Computed values

Cd₂Li₂Rb₂SSe₃ (C2, #5) by DFT-PBEsol → unit cell volume 509.3 Å³, number of formula units Z 2
STeW (P6̄m2, #187) by PBE+D3(BJ) → unit cell volume 123.2 Å³, number of formula units Z 2
Rh₂TaW₃ (Cmmm, #65) by PET-OMat-S (machine-learned potential) → unit cell volume 188.8 Å³, number of formula units Z 2
orthorhombic GdNiO₃ by PBE+U → volume of the unit cell 225.4 Å³, number of atoms in the cell 20
layered LiCrO2 (R-3m) by SOGGA11 → unit cell volume (hexagonal axes) 102.6 Å³, number of atoms in the cell 12
KAgTa2O6 (R32) by DFT-PBEsol → volume of the conventional unit cell (hexagonal axes) 372.3 Å³, number of formula units Z 3
Cu₄GeS₃SeSnTe₄Zn₂ (Cm, #8) by DFT (r2SCAN) → volume of the conventional unit cell 761.2 Å³, number of formula units Z 2, volume per atom 23.79 Å³
CsLuO₂ (P6₃/mmc, #194) by DFT-PBE → volume of the conventional unit cell (8 atoms) 144.5 Å³, volume per atom 18.06 Å³
Ba₃O₈Sb₂ (R3̄m, #166) by DFT-PBEsol → cell volume (hexagonal axes, Z = 3) 670.1 Å³
Cs₂F₆Ni (Fm3̄m, #225) by MACE-MPA-0 (machine-learned potential) → volume of the unit cell 799.8 Å³, number of formula units Z 4
InO (I4/mmm, #139) by B3PW91 → conventional cell volume (Z = 4) 146.6 Å³
La23Pt7Cd4 (P63mc) by DFT (r2SCAN) → cell volume (68 atoms) 2119 Å³
CuHgO₂ (C2/m, #12) by DFT-PBEsol → unit cell volume 109.6 Å³, number of formula units Z 2, volume per atom 13.70 Å³
B-O₅Ta₂ by DFT-PBEsol → cell volume V 335.9 Å³, number of atoms in the cell 28, volume per atom 12.00 Å³
Ca₂Ge₄S₃Se₃ (P2/m, #10) by SevenNet-l3i5 (machine-learned potential) → volume of the conventional unit cell (12 atoms) 280.0 Å³, volume per atom 23.33 Å³
AsB₈P₆Sb (Amm2, #38) by PET-OMAD-S (machine-learned potential) → cell volume 398.3 Å³, number of formula units Z 2